With r²SCAN, we obtain for O2 S2 Sr2 Zr1 (I4/mmm, tetragonal) an energy above hull of 79 meV/atom, a cohesive energy of 5.91 eV/atom and a density of 4.44 g/cm³.